First-principles data

r2SCAN+rVV10 gives Li3B13N14 in Pm, #6 a total spin moment of 0.00 μB per formula unit.

HSEsol predicts that Ag3VO4 in P212121, #19 has a total spin moment of 0.00 μB/formula unit.